DFT results

Within r2SCAN+rVV10, GaP3Sr3 in Pnma is found to have an electron mass (along b) of 0.16 m_e, an electron mass (along a) of 0.96 m_e and an electron mass (along c) of 1.9 m_e.

Within HSE06 hybrid DFT, CHf3N3Nb in Amm2 (-1.5% (001) biaxial strain) is found to have a volume of 11 Å³/atom.

Cu3Mn2Ni3 in R32 was studied in r2SCAN meta-GGA, where its density of states within about 0.4 eV of the Fermi level equals 0.537 states/eV per atom, its spin polarisation near the Fermi level equals -27.17 % and its largest spin moment on one atom equals 3.801 μB.

Within r2SCAN meta-GGA, Ga4O7Sr in Pmn2_1 is found to have an elastic constant (C44) of 25.6 GPa, an elastic constant (C55) of 30.1 GPa and an elastic constant (C66) of 15.1 GPa.

CaS2Sr in P4/mmm was studied in r2SCAN+rVV10, where its quadrupole coupling size (Ca) equals 0.061 MHz and its highest NQR line (Ca) equals 0.013 MHz.

Within r2SCAN meta-GGA, AuNV3 in Cmmm is found to have a nearest neighbours (V–N) of 1.97 Å and a nearest neighbours (V–Au) of 2.79 Å.

Zn vacancy in Mg2ZnSeS2 in Cmc21 was studied in DD-RSH-CAM, where its transition level above valence band (+4/+3) equals 0.30 eV, its transition level below conduction band (+4/+3) equals 4.39 eV, its transition level above valence band (+3/+2) equals 0.32 eV, its transition level below conduction band (+3/+2) equals 4.37 eV, its transition level above valence band (+2/0) equals 1.45 eV and its transition level below conduction band (+2/0) equals 3.24 eV.

BaCuP in P6_3/mmc was studied in optB88-vdW (remark: without LO-TO splitting), where its highest zone-center phonon frequency equals 229 cm-1.

Within r2SCAN+SOC, hole transport in tetragonal thallium monosulfide in I4/mcm (remark: The undoped crystal's own electrons and holes change the coefficient by 10 μV/K or more up to 10¹⁸ per cm³ at 600 K and up to 10¹⁹ at 900 K, and the second set's often at heavier doping and lower temperature too. Those values, of which some even have their sign reversed, hang on the gap, and on giving electrons and holes the same relaxation time. r2SCAN usually makes a gap too narrow. HSE06 gives these bands a gap of 1.04 eV) is found to have a highest power factor over relaxation time (300 K) of 3.3 ×10¹⁰ W/(m K² s), a highest power factor over relaxation time (600 K) of 8.5 ×10¹⁰ W/(m K² s) and a highest power factor over relaxation time (900 K) of 14 ×10¹⁰ W/(m K² s).

Al2SSeTe in Cc was studied in DFT (PBEsol), where its mean electron effective mass equals 0.35 m_e.

GaN with an Y0.9Nb0.1O1.6 overlayer was studied in r2SCAN with hybrid band edges (remark: a learned potential made the glass), where its hole barrier equals 1.291 eV.

Within r2SCAN+rVV10, a (001)-oriented surface of CdCu2Se4Si in I-42m is found to have a surface semilocal ionisation energy of 4.84 eV and a surface semilocal electron affinity of 4.07 eV.

Within r2SCAN+rVV10, Na4LiBi5 in P4/mmm is found to have a states at Fermi level with spin-orbit coupling of 0.28 per eV per atom.

Within r2SCAN meta-GGA, the 119Sn Mössbauer spectrum of SrPt2Sn2 in P4/nmm is found to have a mean isomer shift against CaSnO3 or SnO2 of 1.69 mm/s.

Within r2SCAN+rVV10, BaPdSbSn in Cmcm is found to have a reflectance (450 nm) of 45 %, a reflectance (550 nm) of 52 %, a reflectance (633 nm) of 55 % and a reflectance (650 nm) of 54 %.

Within rVV10, Bi2S4Sc in R-3m (lattice parameters set to ScBi2Se4 values) (remark: doubtful: a control may not isolate what it is meant to, or may not be quite as described) is found to have a density of states within about 0.2 eV of the Fermi level of 0.730 states/eV per atom.

a film of orthorhombic ZrSi2(010) on trigonal Mg4Nb2O9(0001) was studied in r2SCAN+rVV10 with HSE06 band edges (remark: this method failed a lab check: a barrier's change between two metals on one substrate), where its electron barrier equals 0.584 eV and its hole barrier equals 4.66 eV.

AlGa3N4 in P-43m was studied in r2SCAN meta-GGA, where its powder d equals 2.92 pm/V, its largest d with pump and harmonic polarised alike equals 3.98 pm/V, its refractive index equals 2.263 and its Miller ratio equals 0.042 pm/V.

C4Ca2Co5 in Fmmm was studied in r2SCAN meta-GGA, where its calculated band gap equals 0.0 eV.

Sc2BiSe in R3m was studied in PET-OMAD-S (machine-learned potential), where its bulk modulus equals 74 GPa.

Interstitial H in CaAlTaO5 in C2/c was studied in HSE06 hybrid DFT, where its transition level above valence band (+1/-1) equals 4.49 eV and its transition level below conduction band (+1/-1) equals 1.06 eV.

Ga3Ir4MgY2 in P-4m2 was studied in r2SCAN meta-GGA, where its reflectance (450 nm) equals 54 %, its reflectance (550 nm) equals 54 %, its reflectance (633 nm) equals 54 % and its reflectance (650 nm) equals 53 %.

Within DFT (PBEsol), As2BrClMg2S4 in Cm is found to have a mean electron effective mass of 0.38 m_e.

Within r2SCAN meta-GGA, Au2Ba6NiPd in R3 is found to have a states at Fermi level with spin-orbit coupling of 0.49 per eV per atom.